When Sr$_{3}$FeO$_{4}$F (space group I4/mcm, tetragonal) is calculated with HSE06, the calculated band gap is 4.46 eV. We ran HSE06 with spin-orbit coupling on potassium cadmium trichloride (space group Pnma, orthorhombic) and found that its calculated band gap is 5.06 eV. When Pd$_{5}$Sn$_{2}$ (space group Ibam, orthorhombic) is calculated with HISS, the calculated band gap is 0.00 eV. We ran HSE06 on Fe2VSe4 (space group Cm) and found that its calculated band gap is 0.74 eV. When Ga$_{8}$Sn$_{3}$Te$_{17}$ (space group P4, tetragonal) is calculated with DD-RSH-CAM with spin-orbit coupling, the calculated band gap is 1.34 eV. When Ruddlesden-Popper Ba$_{2}$ZrO$_{4}$ (space group I4/mmm, tetragonal) is calculated with GW (G0W0@r2SCAN), the calculated band gap is 5.20 eV. We ran HSE06 on SrCa$_{2}$Zn$_{2}$ (space group I4/mmm, tetragonal) and found that its calculated band gap is 0.00 eV. We ran HSE06 on defect chalcopyrite CdGa2S4 (space group I-4) and found that its calculated band gap is 3.31 eV. Measurements on CdGa2S4 (I-4) find a band gap of 3.44 eV (single crystal, photoelectric measurements). When CoVI$_{6}$ (space group C2/m, monoclinic) is calculated with HSE06, the calculated band gap is 0.00 eV. When NaInSn2P4 (space group I-4) is calculated with HSE06, the calculated band gap is 1.20 eV. We ran r2SCAN+U on calcite-type VBO3 (space group R-3c) and found that its calculated band gap is 1.13 eV. We ran evGW0 on ZnInAsTe (space group R3m, rhombohedral) and found that its calculated band gap is 1.11 eV. When IrRu$_{3}$ (space group Pmmm, orthorhombic) is calculated with HSE06, the calculated band gap is 0.00 eV. When Au$_{8}$Zn$_{2}$Ge (space group Cm, monoclinic) is calculated with HSE06, the calculated band gap is 0.00 eV. We ran HSE06 on selenium dioxide (space group Cc, monoclinic) and found that its calculated band gap is 4.40 eV. When Ag$_{2}$CrO$_{2}$ (space group P$\bar{3}$m1, trigonal) (spins parallel) is calculated with HSE06, the calculated band gap is 0.00 eV.